Calculated properties

Q: What does derived from HSE06, and from a hydrogen-like model (on r²SCAN's band mass), and from the study of a defect (r²SCAN, against HSE06's band edges) give for H_{i} in ordered In1.5Ga0.5O3 [#148]?
A: The formation energy of H⁺ at hydrogen's donor level is 1.26 eV.